DFT results

According to r²SCAN, FeAlN2 in P-4m2 has a percentage of the positive CTE contribution offset by negative-Grüneisen modes at 300 K (r2SCAN) of 15 % and a r2SCAN full-QHA average linear CTE at 300 K of 2.8 ppm/°C.

According to r²SCAN, orthorhombic ZnCa2Sr5 in Pbam has a logarithmic volume derivative of the magnetic moment of -0.20 and a bulk modulus B of 14.5 GPa.

According to r²SCAN, monoclinic WMg2AgO6 in P2_1/c has a V/N of 11.3 Å³ per atom.

At the r²SCAN+U level, cubic FeRb3F6 in Fm-3m shows a ΔE_hull of 18 meV/atom and a volumetric mass density of 3.76 g cm⁻³.